[DFT-r2SCAN] La2Fe5Ni12 in R32, no. 155: magnetic moment per formula unit = 20.01 μB
[DFT-r2SCAN] Li3O in P63/mcm: magnetic moment per formula unit = 0.00 μB
[r²SCAN+rVV10] Hg2InBi5 in Cm, no. 8: magnetic moment per formula unit = 0.00 μB
[r²SCAN+D4] Ga2SbS2 in P-3: magnetic moment per formula unit = 0.00 μB
[DFT-r2SCAN] Co3Ni in Fm-3m: magnetic moment per formula unit = 6.39 μB
[r²SCAN0] ZrSnO4 in P2/c: magnetic moment per formula unit = 0.00 μB
[DFT-r2SCAN] ZnBe2S3 in Pmn21, no. 31: magnetic moment per formula unit = 0.00 μB
[DFT-r2SCAN] BaSi7P10 in P1, no. 1: magnetic moment per formula unit = 0.00 μB
[DFT-PBEsol] CrPtAl in P63/mmc, no. 194 (remark: not the ground state): magnetic moment per formula unit = 3.10 μB
[PBEsol+SOC] LaCeMn2Al6 in Fm-3m, no. 225 (remark: another spin order may be lower): magnetic moment per formula unit = 0.57 μB
[PBE+U] Eu2Si5N8 in Pmn21: magnetic moment per formula unit = 14.00 μB
[DFT-r2SCAN] cubic double perovskite Sr2MnMoO6 in Fm-3m (remark: other calculations of this phase find no net moment): magnetic moment per formula unit = 4.02 μB
[DFT-PBEsol] Mg6CuO7 in R-3m, no. 166 (remark: another spin order may be lower): magnetic moment per formula unit = 1.00 μB
[r²SCAN+rVV10] Cs3Ag3Bi2 in R-3m, no. 166: magnetic moment per formula unit = 0.00 μB
[r²SCAN+rVV10] BeSiAsP in Cc, no. 9: magnetic moment per formula unit = 0.00 μB
[DFT-r2SCAN] Ir2Ga2Ge in Pbcn, no. 60: magnetic moment per formula unit = 0.00 μB